Simulation summary

crystal, space group, case, method, remark, result
lithium barium phosphate (LiBaPO₄), No. 159, at 300 kelvin, r2SCAN meta-GGA, -, cubic forces at classical thermal displacements percent of harmonic 15
LaMgRu, No. 12, -, r2SCAN meta-GGA, -, elastic constant (C44) 29.7 GPa; elastic constant (C55) 32.3 GPa; elastic constant (C66) 30.8 GPa; elastic constant (C15) 0.8 GPa; elastic constant (C25) 1.7 GPa; elastic constant (C35) -10.5 GPa
BaSrMg₂F₈, No. 82, n-type conduction, r2SCAN+SOC, -, Seebeck coefficient at 900 K (doping 1e+18 per cm³) -556 μV/K; Seebeck coefficient at 900 K (doping 1e+19 per cm³) -359 μV/K; Seebeck coefficient at 900 K (doping 1e+20 per cm³) -173 μV/K
Sr₄Cu₃Au, No. 25, -, r2SCAN meta-GGA, -, resistivity times mean free path along worst axis 32.2 ×10⁻¹⁶ Ω m²
YInS3, R3c, -, SevenNet-0 (machine-learned potential), -, bulk modulus 70 GPa
La₄TiO₄Se₄, No. 12, -, r2SCAN+SOC, "The undoped crystal's own electrons and holes change the coefficient by 10 μV/K or more up to 10¹⁸ per cm³ at 600 K and up to 10¹⁹ at 900 K, and the second set's often at heavier doping and lower temperature too. Those values, of which some even have their sign reversed, hang on the gap, and on giving electrons and holes the same relaxation time. r2SCAN usually makes a gap too narrow. HSE06 gives these bands a gap of 1.42 eV", undoped conductivity over relaxation time (600 K) 0.0078 ×10¹⁸ per Ω m s; undoped conductivity over relaxation time (900 K) 0.14 ×10¹⁸ per Ω m s
ThPuBr₆, No. 148, -, r2SCAN+rVV10, -, net magnetic moment 0.75 μB per atom
LaNiNb₂O₇I, No. 123, -, r2SCAN meta-GGA, -, density 5.810 g/cm³; mean distance to the nearest neighbour 2.049 Å; lattice constant a 3.907 Å; lattice constant c 11.65 Å; mean distance from the I site to its 4 nearest neighbours 2.763 Å
NiSc24Se24S23, P1, -, r2SCAN meta-GGA, -, shear modulus 28 GPa; Young's modulus 70 GPa
BaCaAu2Ga2, P-3m1, -, r2SCAN meta-GGA, -, states at the Fermi level per eV per atom of its element (Ba 5d) 0.66; states at the Fermi level per eV per atom of its element (Ca 3d) 0.47; states at the Fermi level per eV per atom of its element (Au 5d) 0.12; states at the Fermi level per eV per atom of its element (Ga 4s) 0.032; states at the Fermi level per eV per atom of its element (Ga 4p) 1.26
CuTe5, Cmmm, -, r2SCAN meta-GGA, -, density 6.307 g/cm³; mean distance to the nearest neighbour 2.834 Å; lattice constant a 4.046 Å; lattice constant b 14.93 Å; lattice constant c 6.115 Å; mean distance from the Cu site to its 4 nearest neighbours 2.687 Å
Ba2TiSnO6, P4/mmm, +3.6% shear strain between [001] and [110], HSE06 hybrid DFT, -, calculated band gap 4.04 eV